First-principles data

crystal & space group & functional & remark & result \\
\hline
AgLi2F5 & Cmcm, no. 63 & PBE+D3(BJ) & doubtful: it relaxed to a cell whose proportions differ from the given one's by over 8% & cell volume V (Z = 4) 422.8 Å³ \\
MoHf3Mg & P3, no. 143 & r2SCAN & - & volume of the conventional unit cell 1568 Å³; number of formula units Z 15 \\
Y2SiS & I41/amd & SevenNet-0 (machine-learned potential) & - & unit cell volume (16 atoms) 370.8 Å³ \\
wurtzite aluminum nitride & - & LDA & - & conventional cell volume 40.58 Å³; number of atoms in the cell 4 \\
MgY2HfO6 & R-3 & PBEsol & - & unit-cell volume (hexagonal axes, Z = 3) 374.7 Å³ \\
NiCu3Ir4 & Fmm2, no. 42 & r2SCAN & - & unit-cell volume 417.2 Å³; number of atoms in the cell 32 \\
Rh2Mn & Pnma, no. 62 & r2SCAN & - & unit-cell volume (12 atoms) 164.8 Å³; volume per atom 13.73 Å³ \\
IrRuGa2 & Fm-3m, no. 225 & r2SCAN & - & unit cell volume (Z = 4) 217.5 Å³ \\
Zr2SBr2 & R-3m, no. 166 & r2SCAN+D4 & - & cell volume (hexagonal axes) 333.8 Å³; number of atoms in the cell 15 \\
vanadium oxydibromide & Imm2, no. 44 & r2SCAN+rVV10 & - & cell volume 169.1 Å³; number of formula units Z 2 \\
WPdSr2O6 & P21/c, no. 14 & r2SCAN+rVV10 & - & unit cell volume 260.8 Å³; number of atoms in the cell 20; volume per atom 13.04 Å³ \\
WRuO5 & Amm2, no. 38 & PBEsol & - & cell volume V (14 atoms) 179.2 Å³; volume per atom 12.80 Å³ \\